DFT results

InAl3PSb3 (No. 160) by OFR2 => unit-cell volume (hexagonal axes) 674.7 Å³, number of formula units Z 3
Sc2Pd2Ge3 (Cmcm) by PBEsol => unit-cell volume (Z = 4) 481.8 Å³